First-principles data

Formula & Space group & Case & Method & Remark & Surface energy per unit area [J/m²] \\
\hline
(110) Fe$_{2}$NiPt surface & Pmmm & 8.5 Å thin film & MACE-MPA-0 (machine-learned potential) & - & 1.82 \\
(112) Au$_{2}$Ga$_{2}$Y surface & I4/mmm & - & r2SCAN & - & 1.05 \\
(0001) AlCaSi surface & P6$_{3}$/mmc & - & r2SCAN & - & 0.86 \\
(001) PTa$_{9}$ surface & P4/nmm & - & r²SCAN+rVV10 & - & 0.69 \\
CoNiGeSi & Pmc21 & (010) surface, 17.5 Å film & SevenNet-l3i5 (machine-learned potential) & - & 1.66 \\
(103) CaGe$_{2}$Ni$_{2}$ surface & I4/mmm & spin-restricted & r2SCAN & - & 1.04 \\
(110) indium monoantimonide surface & - & 13.7 Å thin film & LDA & - & 0.52 \\
(11$\bar{2}$0) AgCu surface & P3m1 & 4.1 Å thin film & PET-OMat-S (machine-learned potential) & - & 1.08 \\
(211) BInLa$_{3}$ surface & Pm$\bar{3}$m & - & PBE & - & 0.72 \\
(001) Ba$_{2}$Li$_{2}$O$_{10}$Ta$_{3}$ surface & I4/mmm & same orientation, cut at a different position & r2SCAN & - & 1.20 \\
Co3Ni2 & C2/m & (001) surface, 7.7 Å film & PET-OMat-S (machine-learned potential) & - & 2.63 \\
(10$\bar{1}$0) Al$_{3}$BN$_{3}$P surface & P3m1 & - & r2SCAN & may be polar & 2.42 \\
BiPdTe & P213 & (100) surface & r2SCAN & - & 0.45 \\
AuCuSn2 & P-6m2 & (11-20) surface, 4.2 Å film & r2SCAN & doubtful: it includes the strain energy of another functional's geometry & 0.72 \\
(20$\bar{2}$1) Ba$_{2}$LiSi$_{3}$ surface & P6/mmm & - & PBE & - & 0.63 \\
(110) AlV surface & P4/mmm & 3.8 Å thin film & PET-MAD-S 1.6 (machine-learned potential) & - & 1.90 \\
(150) InNSr$_{2}$ surface & Cmcm & - & r²SCAN+rVV10 & - & 0.62 \\
(11$\bar{2}$0) Be$_{2}$CCaS surface & P3m1 & 6.9 Å thin film & PBEsol & doubtful: it includes the strain energy of another functional's geometry & 0.77 \\
InCl & Cmcm & (001) surface, 13.4 Å film & PBEsol & - & 0.17 \\
(102) MoV surface & P4/nmm & - & PBE & - & 2.71 \\
(21$\bar{3}$0) CsGePtRb surface & P3m1 & - & r²SCAN+rVV10 & - & 0.36 \\
(110) Cu$_{2}$HfSc surface & P4/mmm & 4.5 Å thin film & r2SCAN & - & 1.62 \\
(010) Al$_{4}$TaTi surface & Amm2 & 3.9 Å thin film & PBEsol & - & 2.01 \\
(100) In$_{3}$Pa surface & Pm$\bar{3}$m & - & r²SCAN+rVV10 & - & 1.34 \\